Computed values

When C16H22Ce2O14P4 (P-1) is calculated with r2SCAN+rVV10, the energy above hull is 93 meV/atom, the cohesive energy is 5.13 eV/atom and the density is 2.43 g/cm³. When Ba(NH3)(BH4)2 (Pnma) is calculated with r²SCAN, the r2SCAN gap without the coupling is 6.34 eV. When MgTiIrIn (P4mm) is calculated with r²SCAN, the log moment slope with log volume is 4.71 and the hydrostatic bulk modulus is 91.9 GPa. When Au2Mg7 (P-3m1) is calculated with r²SCAN (remark: metallic, and in good metals electrons carry most of the heat), the bulk over shear modulus is 2.81, the longitudinal sound speed is 4.00 km/s, the transverse sound speed is 1.97 km/s, the mean sound speed is 2.21 km/s, the Debye temperature is 243 K and the minimum lattice thermal conductivity is 0.60 W/(m K). We ran r²SCAN on AgBO2 (Cc) and found that its largest longitudinal e is 0.32 C/m², its largest thickness coupling k2 is 1.0 %, its largest clamped film e31f is 0.34 C/m² and its largest harvesting figure is 2.2 GPa. When BiRbCl4 (C2/c) is calculated with r2SCAN+rVV10, the band centre from the valence band top (filled shells, Cl 3p) is -1.60 eV. We ran r2SCAN+rVV10 with HSE06 band edges on a hexagonal WS2 (0001)/orthorhombic BaPbO3 (110) junction and found that its valence offset (film less substrate) is 1.40 eV and its conduction offset (film less substrate) is 2.39 eV. When a sheet of SnSeTe is calculated with r2SCAN+rVV10, the formation energy is -0.2 eV/atom. We ran r2SCAN+rVV10 and r2SCAN on Mg2SiSe4 (I-42m) and found that its strongest infrared line is 289 cm-1, its strongest infrared line's intensity is 733 km/mol, its total infrared intensity is 2132 km/mol and its highest polar longitudinal frequency is 461 cm-1. When Bi2Sc6SbS3 (C2/m) (uniaxially strained by +1.6% along [010]) is calculated with r²SCAN, the lowest optical phonon at the zone centre (negative if imaginary) is 74.73 cm⁻¹. When MoTl6Br12 (P-1) is calculated with r2SCAN+rVV10, the energy above hull is 81 meV/atom, the cohesive energy is 2.75 eV/atom, the density is 6.23 g/cm³ and the formation energy with spin-orbit coupling is -0.704 eV/atom. We ran r2SCAN+rVV10 on NH4Be2BO3F2 (R3) and found that its switching barrier upper bound is 533 meV/atom and its non-polar reference's energy above the crystal is 533 meV/atom. When WMg4Te3O16 (C2) (under biaxial strain of -3% in the (001) plane, other dimensions fixed) is calculated with r²SCAN, the mean in-plane stress, positive in tension is -11.87 GPa. When Be3ZnTe4 (P3m1) is calculated with a fit to the RPA's screening (on r2SCAN's bands), the inverse range of the screening is 1.20 Å⁻¹. When the (101) surface of ZnSiSb2 (I-42d) (ending in half a plane of Sb over Zn, Sb and Si, from the bulk band edges) is calculated with HSE06, the surface ionization energy is 4.5 eV. We ran r²SCAN on Ti2AsN (R3m) and found that its states at the Fermi level is 0.16 per eV per atom. When Y2BaO4 (Fd-3m) is calculated with r²SCAN, the volume is 18 Å³/atom. When Rh2ZrMg (P4/mmm) is calculated with r²SCAN, the unscreened plasma energy of free electrons is 3.26 eV, the least unscreened plasma energy over polarisations is 3.13 eV, the lowest plasmon is 14.19 eV, the sunlight absorbed by an opaque piece is 43 %, the daylight through a 10 nm film is 23 % and the width of hyperbolic range is 0.00 eV. We ran r2SCAN+rVV10 on K5O2Cl2 (C2/m) and found that its nearest neighbours (K–O) is 2.57 Å and its nearest neighbours (K–Cl) is 3.05 Å. We ran r2SCAN + SOC on Li2KAs (Pmmn) and found that its undoped Seebeck coefficient (a, 600 K) is 353 μV/K, its undoped Seebeck coefficient (a, 900 K) is 253 μV/K, its undoped Seebeck coefficient (b, 600 K) is -663 μV/K, its undoped Seebeck coefficient (b, 900 K) is -473 μV/K, its undoped Seebeck coefficient (c, 600 K) is -1094 μV/K and its undoped Seebeck coefficient (c, 900 K) is -772 μV/K. We ran r2SCAN with HSE06 band edges on a-HfO2 with a crystalline Ag3W metal gate, with 4.5 O/nm² at the interface (remark: a learned potential made the glass; doubtful) and found that its hole barrier is 2.71 eV. When Sn3YLa4 (I4/mcm) is calculated with r²SCAN, the states at the Fermi level is 0.83 per eV per atom. We ran r²SCAN on InY2La2 (R-3m) and found that its bulk modulus is 37 GPa. We ran r²SCAN on PbAl7Zr2Ba2 (P-3m1) and found that its largest atomic moment is 0.62 μB, its magnetisation is 0.00 T, its size of the spin polarisation at Fermi level is 0.00 % and its lead of parallel spins over the best other order is -9.1 meV per magnetic atom.